r²SCAN with spin–orbit coupling predicts that monoclinic Cu₂CdSiTe₂S₂ [C2, no. 5] (remark: The undoped crystal's own electrons and holes change the coefficient by 10 μV/K or more up to 10¹⁸ per cm³ at 900 K, and the second set's often at heavier doping and lower temperature too. Those values hang on the gap, and on giving electrons and holes the same relaxation time. r2SCAN usually makes a gap too narrow. HSE06 gives these bands a gap of 1.55 eV) has a undoped conductivity over relaxation time (600 K) of 0.00035 ×10¹⁸ per Ω m s and a undoped conductivity over relaxation time (900 K) of 0.016 ×10¹⁸ per Ω m s.
HSE06 with spin–orbit coupling gives beta-MgAgSb a undoped conductivity over relaxation time (a, 300 K) of 100 ×10¹⁸ per Ω m s, a undoped conductivity over relaxation time (a, 600 K) of 110 ×10¹⁸ per Ω m s, a undoped conductivity over relaxation time (a, 900 K) of 110 ×10¹⁸ per Ω m s, a undoped conductivity over relaxation time (c, 300 K) of 83 ×10¹⁸ per Ω m s, a undoped conductivity over relaxation time (c, 600 K) of 83 ×10¹⁸ per Ω m s and a undoped conductivity over relaxation time (c, 900 K) of 85 ×10¹⁸ per Ω m s.
HSE06 with spin–orbit coupling predicts that SrP [P-62m] has a undoped conductivity over relaxation time (a, 600 K) of 4.2e-05 ×10¹⁸ per Ω m s, a undoped conductivity over relaxation time (a, 900 K) of 0.0029 ×10¹⁸ per Ω m s, a undoped conductivity over relaxation time (c, 600 K) of 0.00020 ×10¹⁸ per Ω m s and a undoped conductivity over relaxation time (c, 900 K) of 0.014 ×10¹⁸ per Ω m s.
r²SCAN with spin–orbit coupling gives monoclinic BaS₂ [C2/c, no. 15] a undoped conductivity over relaxation time (900 K) of 0.00025 ×10¹⁸ per Ω m s.
r²SCAN with spin–orbit coupling gives cubic NaPt₃O₄ [Pm3̄n, no. 223] (remark: The undoped crystal's own electrons and holes change the coefficient by 10 μV/K or more up to 10²¹ per cm³ at 300 K, up to 10²¹ at 600 K and up to 10²¹ at 900 K, and the second set's often at heavier doping and lower temperature too. Those values hang on the overlap, and on giving electrons and holes the same relaxation time. r2SCAN can close a real gap) a undoped conductivity over relaxation time (300 K) of 330 ×10¹⁸ per Ω m s, a undoped conductivity over relaxation time (600 K) of 320 ×10¹⁸ per Ω m s and a undoped conductivity over relaxation time (900 K) of 320 ×10¹⁸ per Ω m s.
r²SCAN with spin–orbit coupling gives tetragonal Sr₂AgCuO₄ [P4/mmm, no. 123] (remark: The undoped crystal's own electrons and holes change the coefficient by 10 μV/K or more up to 10²¹ per cm³ at 300 K, up to 10²¹ at 600 K and up to 10²¹ at 900 K, and the second set's often at heavier doping and lower temperature too. Those values hang on the overlap, and on giving electrons and holes the same relaxation time. r2SCAN can close a real gap. HSE06 gives these bands no gap) a undoped conductivity over relaxation time (a, 300 K) of 300 ×10¹⁸ per Ω m s, a undoped conductivity over relaxation time (a, 600 K) of 300 ×10¹⁸ per Ω m s, a undoped conductivity over relaxation time (a, 900 K) of 300 ×10¹⁸ per Ω m s, a undoped conductivity over relaxation time (c, 300 K) of 8.8 ×10¹⁸ per Ω m s, a undoped conductivity over relaxation time (c, 600 K) of 8.4 ×10¹⁸ per Ω m s and a undoped conductivity over relaxation time (c, 900 K) of 8.0 ×10¹⁸ per Ω m s.
HSE06 with spin–orbit coupling gives La2GeI2 [P-3m1] a undoped conductivity over relaxation time (300 K) of 7.3e-05 ×10¹⁸ per Ω m s, a undoped conductivity over relaxation time (600 K) of 0.054 ×10¹⁸ per Ω m s and a undoped conductivity over relaxation time (900 K) of 0.65 ×10¹⁸ per Ω m s.
HSE06 with spin–orbit coupling predicts that tetragonal Ba₂LaZn₂TaO₈ [P4/mmm, no. 123] has a undoped conductivity over relaxation time (600 K) of 3.7e-05 ×10¹⁸ per Ω m s and a undoped conductivity over relaxation time (900 K) of 0.0035 ×10¹⁸ per Ω m s.